Simulation summary

Formula	Symmetry	Method	Result
LaCoNb2N4	Cmcm, #63	r2SCAN meta-GGA	plasma frequency 1.58 eV; rms Fermi velocity 2.54 ×10⁵ m/s; resistivity times mean free path 54.8 ×10⁻¹⁶ Ω m²; lowest plasma frequency 0.46 eV; highest plasma frequency 2.48 eV; resistivity times mean free path along best axis 24.3 ×10⁻¹⁶ Ω m²
Hf2W4Al3C3	C2/c, #15	r2SCAN meta-GGA	plasma frequency 2.16 eV; rms Fermi velocity 2.43 ×10⁵ m/s; resistivity times mean free path 27.7 ×10⁻¹⁶ Ω m²; lowest plasma frequency 1.77 eV; highest plasma frequency 2.51 eV; resistivity times mean free path along best axis 20.9 ×10⁻¹⁶ Ω m²
VNiPd	Pmmm, #47	r2SCAN meta-GGA	plasma frequency 2.46 eV; rms Fermi velocity 2.06 ×10⁵ m/s; resistivity times mean free path 19.0 ×10⁻¹⁶ Ω m²; lowest plasma frequency 1.71 eV; highest plasma frequency 2.97 eV; resistivity times mean free path along best axis 14.4 ×10⁻¹⁶ Ω m²
Pd3Ag8	C2/m	r2SCAN meta-GGA	plasma frequency 6.35 eV; rms Fermi velocity 10.4 ×10⁵ m/s; resistivity times mean free path 13.2 ×10⁻¹⁶ Ω m²; lowest plasma frequency 5.87 eV; highest plasma frequency 7.07 eV; resistivity times mean free path along best axis 11.0 ×10⁻¹⁶ Ω m²
Ac4Ir2S	R-3m, #166	r2SCAN+rVV10	plasma frequency 0.66 eV; rms Fermi velocity 2.19 ×10⁵ m/s; resistivity times mean free path 272 ×10⁻¹⁶ Ω m²; lowest plasma frequency 0.42 eV; highest plasma frequency 0.75 eV; resistivity times mean free path along best axis 218 ×10⁻¹⁶ Ω m²
Co3Ni4Pt2	C2/m, #12	r2SCAN meta-GGA	plasma frequency 5.32 eV; rms Fermi velocity 3.89 ×10⁵ m/s; resistivity times mean free path 9.41 ×10⁻¹⁶ Ω m²; lowest plasma frequency 5.05 eV; highest plasma frequency 5.65 eV; resistivity times mean free path along best axis 8.32 ×10⁻¹⁶ Ω m²
PtBiSb	P213	r2SCAN meta-GGA	plasma frequency 2.22 eV; rms Fermi velocity 4.96 ×10⁵ m/s; resistivity times mean free path 56.6 ×10⁻¹⁶ Ω m²
MnGaRhO6	P42nm, #102	r2SCAN+U	plasma frequency 0.19 eV; rms Fermi velocity 1.00 ×10⁵ m/s; lowest plasma frequency 0.16 eV; highest plasma frequency 0.20 eV; spin polarisation of current 94 %
CaCu10In	Pmmm, #47	r2SCAN meta-GGA	plasma frequency 5.78 eV; rms Fermi velocity 7.39 ×10⁵ m/s; resistivity times mean free path 11.5 ×10⁻¹⁶ Ω m²; lowest plasma frequency 5.39 eV; highest plasma frequency 6.34 eV; resistivity times mean free path along best axis 9.90 ×10⁻¹⁶ Ω m²
Na2FeN2	Ibam, #72	r2SCAN meta-GGA	plasma frequency 0.44 eV; rms Fermi velocity 1.16 ×10⁵ m/s; resistivity times mean free path 349 ×10⁻¹⁶ Ω m²; lowest plasma frequency 0.19 eV; highest plasma frequency 0.67 eV; resistivity times mean free path along best axis 158 ×10⁻¹⁶ Ω m²
PuPd2Si2	I4/mmm, #139	r2SCAN meta-GGA	plasma frequency 3.16 eV; rms Fermi velocity 2.81 ×10⁵ m/s; resistivity times mean free path 15.2 ×10⁻¹⁶ Ω m²; lowest plasma frequency 2.96 eV; highest plasma frequency 3.25 eV; resistivity times mean free path along best axis 15.1 ×10⁻¹⁶ Ω m²
ordered Hf0.5Zr0.5Ni2	F-43m, #216	r2SCAN meta-GGA	plasma frequency 3.21 eV; rms Fermi velocity 2.60 ×10⁵ m/s; resistivity times mean free path 13.1 ×10⁻¹⁶ Ω m²
Sc6SbS4	Cmcm, #63	r2SCAN meta-GGA	plasma frequency 2.31 eV; rms Fermi velocity 2.41 ×10⁵ m/s; resistivity times mean free path 25.5 ×10⁻¹⁶ Ω m²; lowest plasma frequency 1.85 eV; highest plasma frequency 2.82 eV; resistivity times mean free path along best axis 19.0 ×10⁻¹⁶ Ω m²
DyCr2Si2	I4/mmm, #139	r2SCAN meta-GGA	plasma frequency 3.09 eV; rms Fermi velocity 3.72 ×10⁵ m/s; resistivity times mean free path 21.0 ×10⁻¹⁶ Ω m²; lowest plasma frequency 2.65 eV; highest plasma frequency 3.28 eV; resistivity times mean free path along best axis 19.2 ×10⁻¹⁶ Ω m²
Cu3PO4	I-42m, #121	r2SCAN meta-GGA	plasma frequency 0.81 eV; rms Fermi velocity 1.68 ×10⁵ m/s; resistivity times mean free path 186 ×10⁻¹⁶ Ω m²; lowest plasma frequency 0.75 eV; highest plasma frequency 0.84 eV; resistivity times mean free path along best axis 166 ×10⁻¹⁶ Ω m²
Au5ZnBi	P4/mmm	r2SCAN meta-GGA	plasma frequency 5.81 eV; rms Fermi velocity 9.54 ×10⁵ m/s; resistivity times mean free path 14.9 ×10⁻¹⁶ Ω m²; lowest plasma frequency 5.47 eV; highest plasma frequency 5.98 eV; resistivity times mean free path along best axis 14.0 ×10⁻¹⁶ Ω m²
V4Zn5	I4/mmm	r2SCAN meta-GGA	plasma frequency 3.58 eV; rms Fermi velocity 3.56 ×10⁵ m/s; resistivity times mean free path 14.8 ×10⁻¹⁶ Ω m²; lowest plasma frequency 2.74 eV; highest plasma frequency 4.84 eV; resistivity times mean free path along best axis 8.45 ×10⁻¹⁶ Ω m²
SrHg2	Imma, #74	r2SCAN meta-GGA	plasma frequency 4.01 eV; rms Fermi velocity 5.50 ×10⁵ m/s; resistivity times mean free path 19.2 ×10⁻¹⁶ Ω m²; lowest plasma frequency 3.73 eV; highest plasma frequency 4.31 eV; resistivity times mean free path along best axis 17.9 ×10⁻¹⁶ Ω m²
BaCu2Ga3	Cmcm, #63	r2SCAN meta-GGA	plasma frequency 3.06 eV; rms Fermi velocity 5.54 ×10⁵ m/s; resistivity times mean free path 30.6 ×10⁻¹⁶ Ω m²; lowest plasma frequency 1.94 eV; highest plasma frequency 3.57 eV; resistivity times mean free path along best axis 23.0 ×10⁻¹⁶ Ω m²
Ti8Sn2Te	C2/m	r2SCAN meta-GGA	plasma frequency 1.02 eV; rms Fermi velocity 1.18 ×10⁵ m/s; resistivity times mean free path 64.1 ×10⁻¹⁶ Ω m²; lowest plasma frequency 0.92 eV; highest plasma frequency 1.12 eV; resistivity times mean free path along best axis 52.5 ×10⁻¹⁶ Ω m²
SrAg4In	F-43m, #216	r2SCAN meta-GGA	plasma frequency 5.04 eV; rms Fermi velocity 6.75 ×10⁵ m/s; resistivity times mean free path 13.9 ×10⁻¹⁶ Ω m²
Hf3NiAl3Ge2	P-62m, #189	r2SCAN meta-GGA	plasma frequency 2.89 eV; rms Fermi velocity 3.75 ×10⁵ m/s; resistivity times mean free path 24.1 ×10⁻¹⁶ Ω m²; lowest plasma frequency 1.84 eV; highest plasma frequency 3.30 eV; resistivity times mean free path along best axis 19.0 ×10⁻¹⁶ Ω m²
YPdSi3	P2/m, #10	r2SCAN meta-GGA	plasma frequency 3.82 eV; rms Fermi velocity 6.71 ×10⁵ m/s; resistivity times mean free path 24.1 ×10⁻¹⁶ Ω m²; lowest plasma frequency 2.47 eV; highest plasma frequency 4.59 eV; resistivity times mean free path along best axis 17.4 ×10⁻¹⁶ Ω m²
Sr3Pt3Cu	C2/m, #12	r2SCAN meta-GGA	plasma frequency 2.53 eV; rms Fermi velocity 5.02 ×10⁵ m/s; resistivity times mean free path 40.7 ×10⁻¹⁶ Ω m²; lowest plasma frequency 1.91 eV; highest plasma frequency 3.22 eV; resistivity times mean free path along best axis 28.3 ×10⁻¹⁶ Ω m²